| compound | space group | system | method | result |
|---|---|---|---|---|
| cesium iodate | Pmn2_1 | - | r2SCAN meta-GGA | magnitude of the I quadrupole coupling constant 871 MHz; highest-frequency I NQR line 261 MHz |
| AgBaLaSSe2(011) | Cmcm | top layer Ag, then Se, from the bulk band edges | HSE06 hybrid DFT | surface ionization potential (IP) 5.93 eV |
| N4NbTa2V | Pmm2 | neutral antisite Nb on the vanadium sublattice, 32-atom cell | PBEsol+DMFT | largest screened d-shell local moment in the paramagnetic phase 0.077 μB; maximum equal-time d-shell moment 1.677 μB |
| AgMg2Pd3 | Cmmm | - | r2SCAN meta-GGA | heat of formation -0.54 eV/atom |
| Ca2O8Se3 | P-1 | electrons as charge carriers | HSE06 + SOC | absolute Seebeck coefficient S(T = 300 K) at doping level N = 1e+18 cm⁻³ -655 μV/K; absolute Seebeck coefficient S(T = 300 K) at doping level N = 1e+19 cm⁻³ -457 μV/K; absolute Seebeck coefficient S(T = 300 K) at doping level N = 1e+20 cm⁻³ -260 μV/K; absolute Seebeck coefficient S(T = 300 K) at doping level N = 1e+21 cm⁻³ -82 μV/K |
| diindium pentatelluride | C2/m | - | r²SCAN+D3(BJ) | computed energy gap 0.85 eV |
| Ra2Ca2Sb2O | I4/mmm | - | r²SCAN+rVV10 shifted to the HSE06 gap | ordinary-ray index of refraction at a wavelength of 589 nm 3.10; n (E ∥ c, λ = 589 nm) 3.21 |
| AlLa3S6 | Cmc2_1 | - | r²SCAN+rVV10 | computed direct gap Eg^dir 2.51 eV |